First-principles data

ordered Mg0.5Hg0.5Se (Cm); DFT (PBEsol); ΔE vs. Cm order -0.445 meV atom⁻¹